Simulation summary

Within r²SCAN+rVV10, Si0.69Zr0.16Al0.15O1.93 glass (remark: a learned potential made the glass) is found to have a Cahill-Pohl minimum thermal conductivity at room temperature of 1.0 W/m·K, a Cahill-Pohl lower limit to the thermal conductivity at high T of 1.2 W/m·K, a compressional wave velocity of 5.83 km/s and a transverse sound speed cT of 3.34 km/s.